First-principles data

We ran HSE06, on the structure from r2SCAN+U, of the electrons alone, at long wavelengths on Y2FeSbO7 (space group Imma) and found that its index of refraction calculated with HSE06 is 2.050 and its HSE06-calculated refractive-index anisotropy Δn is 0.077.